First-principles data

At the MACE-MPA-0+D3(BJ) (machine-learned potential) level, InGa5N6 in P3m1 shows a volume of the conventional unit cell (12 atoms) of 144.8 Å³.
According to hybrid DFT (HSE06), SrGa<sub>2</sub>H<sub>6</sub> in No. 205 has a volume of the unit cell (Z = 4) of 471.2 Å³ and a volume per atom of 13.09 Å³.
According to rMS-RPBEl, HfZrZnIn in No. 139 has a unit cell volume of 316.5 Å³, a number of formula units Z of 4 and a volume per atom of 19.78 Å³.
At the DFT (r2SCAN) level, ScNiIrSi3 in I4/mmm shows a volume of the conventional unit cell of 359.8 Å³ and a number of atoms in the cell of 24.
At the DFT (r2SCAN) level, Zn<sub>2</sub>Ta<sub>2</sub>O<sub>7</sub> in No. 2 shows a volume of the unit cell (Z = 2) of 253.4 Å³.
According to DFT (r2SCAN), Sr3Ca3IrPt2 in P3m1 has a conventional cell volume (9 atoms) of 270.4 Å³ and a volume per atom of 30.04 Å³.
At the r²SCAN+rVV10 level, BiCrBPTe<sub>6</sub> in No. 4 shows a cell volume (Z = 8) of 2183 Å³.
At the PET-OMAD-S (machine-learned potential) level, V2O5 in C2/m shows a conventional cell volume (14 atoms) of 179.4 Å³.
At the DFT (r2SCAN) level, FeZn in No. 123 shows a conventional cell volume of 25.04 Å³ and a number of formula units Z of 1.
According to DFT (PBEsol), chalcopyrite ZnSnP<sub>2</sub> in No. 122 has a volume of the conventional unit cell (16 atoms) of 356.8 Å³.
At the DFT (r2SCAN) level, Fe<sub>2</sub>CoNi<sub>3</sub> in No. 123 shows a unit-cell volume of 66.66 Å³ and a number of formula units Z of 1.
At the DFT (PBEsol) level, Mg<sub>2</sub>Hg<sub>3</sub>S<sub>5</sub> in No. 119 shows a volume of the conventional unit cell of 484.6 Å³ and a number of formula units Z of 2.